r2SCAN run on TaMoRuCo4Rh [Amm2], -1.5% uniaxial strain along [100] finished: distance from molybdenum to the furthest atom in its first coordination sphere = 2.713 angstrom, mean transverse normal strain = 0.390 %
r2SCAN+D3(BJ) run on Mo3SSe5 [Cm], (001) in-plane biaxial strain of +0.75% finished: distance from molybdenum to the furthest atom in its first coordination sphere = 2.536 angstrom, ε_zz (z normal to the (001) plane) = -0.237 %